Y₂ScInN₄ in I4/mmm by PET-OMAD-S (machine-learned potential) => lowest zone-center optical phonon frequency (negative if imaginary) 107.3 cm⁻¹
β-WSi₂, (101̄1) face, Si-terminated, with WSi beneath, from the bulk band edges by HSE06 hybrid DFT => surface ionization energy 4.6 eV
GaAlSeS in P3m1, -3% (0001) biaxial strain, out-of-plane dimension fixed by PET-OMAD-S+D3(BJ) (machine-learned potential) => total energy per atom referenced to zero strain 17.59 meV/atom, mean in-plane stress σ∥ (positive = tensile) -4.670 GPa
SrBi₂Al₂O₇ in R32 by r2SCAN meta-GGA => isochoric specific heat capacity (298 K) 0.334 J/(g K)
HfTa2AlC2 in P63/mmc by r2SCAN meta-GGA => unscreened free-carrier plasma energy ħω_p 3.86 eV, lowest principal unscreened plasma frequency 2.32 eV, lowest plasmon energy 21.91 eV, solar absorptance αs (opaque) 49 %, VLT (10 nm film) 25 %, bandwidth of hyperbolic dispersion 0.02 eV
A15 Mo3Al in Pm-3n by r2SCAN meta-GGA => modulus of rigidity 130 GPa, modulus of elasticity in tension 330 GPa
Mo₂C in P3̄1m by r²SCAN+DMFT at 600 K with a fixed double counting => magnetic-ion contribution to the states at the poorer edge of the DMFT gap (0 if there is no gap or a wide band sets it) 0.00 %
KLaF₄ in P4/mmm by r2SCAN meta-GGA (remark: without LO-TO splitting) => highest phonon wavenumber at q = 0 (without LO–TO splitting) 371 cm⁻¹
Ba₂AgNi₃F₁₂ in C2/m by r²SCAN+U => conduction-band effective mass 14.00 m_e
amorphous Al₀.₅₅Hf₀.₄₅OxNy (N/(N+O) = 0.24) by r²SCAN+rVV10 (remark: a learned potential made the glass) => mass per unit volume 6.658 g/cc, modulus of elasticity in tension 164.247 GPa, mean cationic coordination number ⟨CN⟩ 5.080, mean nearest-neighbour bond distance 1.981 angstrom, E_form -2.938 eV atom⁻¹
L12 Cu₃Al by r2SCAN meta-GGA => closest Cu–Al contact distance 2.57 angstrom, first-neighbor distance r(Cu–Cu) 2.57 angstrom
PbTi₂O₆ in C2/m by G0W0@r²SCAN (with r²SCAN's spin-orbit coupling added) => calculated smallest direct gap from G0W0 with spin-orbit coupling 2.42 eV, calculated difference between the direct and fundamental band gaps (G0W0+SOC) 0.22 eV
Ca₂Rh₄Ge₃Sb in P4̄m2, antimony-121 Mössbauer spectra by r2SCAN meta-GGA => Sb isomer shift relative to InSb 1.80 mm/s, Sb Mössbauer quadrupole coupling constant e²qQ 7.57 mm/s, EFG Vzz (Sb) -17.3 ×10²¹ V/m², (Vxx − Vyy)/Vzz at the Sb site 0.00
Ag3Mo3O9(AsO4) in P-1 by r2SCAN meta-GGA => EFG Vzz (As) -5.59 ×10²¹ V/m², (Vxx − Vyy)/Vzz at the As site 0.61, absolute value of eQV_zz/h at the arsenic nucleus 42.0 MHz, highest As NQR frequency 22.3 MHz
rock-salt LaP in Fm-3m by HSE06 hybrid DFT => calculated band gap 0.1 eV
Ca₂SeS in R3̄m by r2SCAN meta-GGA => electron DOS mass mde 1.1 m_e, conduction-band effective DOS at 300 K 2.7e+19 per cm³, spacing of the two lowest CBs 2.54 eV, effective mass of holes 0.78 m_e, mdh* 1.2 m_e, effective density of states in the valence band at 300 K 3.4e+19 per cm³
Zn₂NiSeO₆ in C2/c by r²SCAN+U => EFG Vzz (Zn) 3.14 ×10²¹ V/m², (Vxx − Vyy)/Vzz at the Zn site 0.96, absolute value of eQV_zz/h at the zinc nucleus 9.27 MHz, highest Zn NQR frequency 2.47 MHz, EFG Vzz (Ni) 2.81 ×10²¹ V/m², (Vxx − Vyy)/Vzz at the Ni site 0.07
Cr2O3 in R-3c by GGA-PBEsol => formation energy -2.0 eV atom⁻¹ [measured: formation enthalpy -1128.4 kJ/mol (hexagonal, 298 K)]
Co₃RhGa₄ in Pmmm by r2SCAN meta-GGA => average Bader volume per Co atom 12.1 Å³, average Bader volume per Rh atom 16.0 Å³, average Bader volume per Ga atom 11.3 Å³
GdCuO₂ in P6₃/mmc by r²SCAN shifted to the HSE06 gap => long-wavelength refractive index 2.09, high-frequency dielectric constant 4.38, index of refraction at 589 nm 2.18, optical birefringence (λ → ∞) 0.133, birefringence at 589 nm 0.170, Vd 16
ScV₂O₆ in Cm by r²SCAN+U (remark: without LO-TO splitting) => highest phonon wavenumber at q = 0 (without LO–TO splitting) 896 cm⁻¹
LiFeP₂O₇ in P2₁, T = 600 K by r²SCAN+U => median phonon MFP for thermal transport 19 nm, median vg of heat-carrying phonons 3.4 km/s, median τ of heat-carrying phonons 4.8 ps
PaZrMoO₆ in P3̄1c by r²SCAN+U => formation energy -3.2 eV atom⁻¹
Dy₂MnTcO₆ in P2₁/c by r²SCAN+U => atomic volume 12 A^3/atom
In₇AlP₈ in F4̄3m by r²SCAN+rVV10 => average net Bader charge per In atom 0.96 e, average net Bader charge per Al atom 2.15 e, average net Bader charge per P atom -1.11 e
MgScPt₄Si₂ in Amm2 by TM => N(E) within ~0.4 eV of EF 0.308 states/eV per atom
As₃GaN₄ in P3m1 by MACE-MPA-0 (machine-learned potential) => lowest zone-center optical phonon frequency (negative if imaginary) -213.8 cm⁻¹
Ba₆AmCl₂F₁₂ in P6̄ by HSE06 hybrid DFT => calculated band gap 2.6 eV
Sr₂Pt₄Bi₃Sb in P4̄m2 by r²SCAN+rVV10 => optical absorption per unit volume of a small spherical particle in water between 400 and 700 nm 22 μm²/μm³, optical absorption per unit volume of a small spherical particle in water between 700 and 1350 nm 7.0 μm²/μm³
ZrCuIn in F-43m by GAM => lowest zone-center optical phonon frequency (negative if imaginary) 175.9 cm⁻¹
Cr2RuC in R3m by r2SCAN meta-GGA => interband imaginary permittivity ε″ at 0.5 eV 104, interband imaginary permittivity ε″ at 0.75 eV 68, interband imaginary permittivity ε″ at 1 eV 61, interband imaginary permittivity ε″ at 1.25 eV 56, interband imaginary permittivity ε″ at 1.5 eV 55, interband imaginary permittivity ε″ at 2 eV 46
CsK₂Rb₂F₅ in C2/m by r2SCAN meta-GGA => lowest zone-center optical phonon frequency (negative if imaginary) 47.89 cm⁻¹, mean electronic dielectric constant ε∞ 2.066, direction-averaged n(0) 1.438